Computed values

Crystal  Space group  System  Theory  Result
LiMnAsO<sub>4</sub> (lithium manganese arsenate)  No. 62  -  r2SCAN+U  mass density 4.10 g/cm^3; decomposition energy (negative if stable) -5 meV atom⁻¹
Rh<sub>6</sub>IrCu  No. 123  -  DFT (r2SCAN)  formation enthalpy 0.0 eV atom⁻¹
BaMnPF  No. 129  -  DFT (r2SCAN)  vibrational contribution to the free energy at 50 K 34 meV atom⁻¹; vibrational contribution to the free energy at 100 K 31 meV atom⁻¹; vibrational contribution to the free energy at 200 K 14 meV atom⁻¹; vibrational contribution to the free energy at 298 K -13 meV atom⁻¹; vibrational contribution to the free energy at 600 K -140 meV atom⁻¹; vibrational contribution to the free energy at 1000 K -367 meV atom⁻¹
CsCeAuTe<sub>3</sub>  No. 63  -  r2SCAN+rVV10  E<sub>hull</sub> 1 meV atom⁻¹; cohesive energy per atom 3.89 eV atom⁻¹; mass density 6.68 g/cm^3; spin-orbit-corrected formation energy per atom -1.153 eV atom⁻¹
Cs2Be2PAs  P-6m2  -  mTASK  hole conductivity effective mass (directional harmonic mean) 0.367 m_0
Ag<sub>2</sub>InAlTe<sub>4</sub>  No. 31  (010) surface plane  DFT (r2SCAN)  surface IP 5.0 eV
ScZrFeCu  No. 216  -  DFT (r2SCAN)  interband ε<sub>2</sub> at 3 eV 13; interband ε<sub>2</sub> at 5 eV 6.8
HfSi/AlGaAs<sub>2</sub> (110) Schottky contact  -  -  DFT (r2SCAN)  interfacial energy σ 1.22 J m⁻²